* La2OSeF2 in R-3m, (10-14) surface, ending in F over La: r2SCAN meta-GGA energy of occupied surface states above the valence band maximum 0.14 eV, mean tensile surface stress (τ11 + τ22)/2 1.4 N/m
* Ba2Cu2O3 in C2/m, (111) surface, ending in O over Cu: r2SCAN meta-GGA energy of occupied surface states above the valence band maximum 0.27 eV, mean tensile surface stress (τ11 + τ22)/2 0.5 N/m
* CaGe(PO4)2 in C2/c, (311) surface, ending in O over half a plane of O and O: r2SCAN meta-GGA energy of occupied surface states above the valence band maximum 0.69 eV, energy of the lowest unoccupied surface state below the CBM 0.20 eV, mean tensile surface stress (τ11 + τ22)/2 1.4 N/m
* ZrVO4 in #12, (001)-oriented surface, top layer O, then O and ZrV: r²SCAN+U energy of occupied surface states above the valence band maximum 0.38 eV, mean tensile surface stress (τ11 + τ22)/2 0.8 N/m
* FeNbO4 in #12, (001)-oriented surface, top layer O, then O and FeO: r²SCAN+U energy of occupied surface states above the valence band maximum 0.27 eV, mean tensile surface stress (τ11 + τ22)/2 4.0 N/m
* Sr2SnS5 in #18, (041)-oriented surface, top layer S (out of SnS5), then Sr4S3, 2 S, SnS4 (out of SnS5) and Sn: r2SCAN meta-GGA energy of occupied surface states above the valence band maximum 0.96 eV, mean tensile surface stress (τ11 + τ22)/2 0.6 N/m
* SrZn2F6 in #162, (10-10)-oriented surface, top layer a half layer of SrF2, then Zn: r2SCAN meta-GGA energy of occupied surface states above the valence band maximum 0.31 eV, mean tensile surface stress (τ11 + τ22)/2 -0.2 N/m
* Sr2ZnO3 in #62, (100)-oriented surface, top layer Sr, then O: r2SCAN meta-GGA energy of occupied surface states above the valence band maximum 0.37 eV, energy of the lowest unoccupied surface state below the CBM 0.46 eV, mean tensile surface stress (τ11 + τ22)/2 0.1 N/m
* InNb3O9 in #4, (10-2)-oriented surface, top layer 2 O, then 2 O and O: r2SCAN meta-GGA energy of occupied surface states above the valence band maximum 0.69 eV, mean tensile surface stress (τ11 + τ22)/2 0.7 N/m
* CaMgSi2O6 in #15, (110)-oriented surface, top layer O, then Ca: r2SCAN meta-GGA energy of occupied surface states above the valence band maximum 1.33 eV, mean tensile surface stress (τ11 + τ22)/2 2.1 N/m
* Na3GaB4O9 in #11, (120)-oriented surface, top layer O, then O, Na and B: r2SCAN meta-GGA energy of occupied surface states above the valence band maximum 1.65 eV, energy of the lowest unoccupied surface state below the CBM 0.47 eV, mean tensile surface stress (τ11 + τ22)/2 -0.4 N/m
* BaLaAuTe2S in #63, (011)-oriented surface, top layer Au, then Te: r²SCAN+rVV10 energy of occupied surface states above the valence band maximum 0.33 eV, mean tensile surface stress (τ11 + τ22)/2 0.5 N/m